Calculated properties

AlInN₂ (space group #156)
functional: LDA
volume of the unit cell: 152.7 Å³
number of atoms in the cell: 12

InTe (space group #58)
functional: LDA
volume of the unit cell: 111.9 Å³
number of atoms in the cell: 4
volume per atom: 27.98 Å³

Zn₅CdS₃Se₃ (space group #8)
functional: Stillinger-Weber (force field)
volume of the unit cell (24 atoms): 531.7 Å³

CuMg₂O₂Cl₂ (space group #139)
functional: MACE-MPA-0 (machine-learned potential)
volume of the unit cell (14 atoms): 216.3 Å³
volume per atom: 15.45 Å³

Ga3AsP2 (space group P3m1)
functional: SevenNet-0 (machine-learned potential)
volume of the unit cell: 130.2 Å³
number of atoms in the cell: 6
volume per atom: 21.70 Å³

PdLa₂Ca (space group #62)
functional: PBEsol
volume of the unit cell (Z = 4): 485.4 Å³

IrMn₃ (space group #194)
functional: r2SCAN+rVV10
volume of the unit cell (Z = 2): 90.41 Å³
volume per atom: 11.30 Å³

MoW (space group #131)
functional: PBEsol
volume of the unit cell: 126.2 Å³
number of formula units Z: 4

Pb5C2Ge3 (space group Cm)
functional: LDA
volume of the unit cell: 476.4 Å³
number of atoms in the cell: 20
volume per atom: 23.82 Å³

Ca2Hf3O8 (space group R-3m)
functional: HSE06
volume of the unit cell (hexagonal axes): 555.0 Å³
number of atoms in the cell: 39

Ni₃PtSi₄ (space group #146)
functional: MACE-MPA-0 (machine-learned potential)
volume of the unit cell (hexagonal axes): 290.4 Å³
number of atoms in the cell: 24
volume per atom: 12.10 Å³

GaZnCuSe₃ (space group #122)
functional: r2SCAN
volume of the unit cell: 1061 Å³
number of atoms in the cell: 48
volume per atom: 22.11 Å³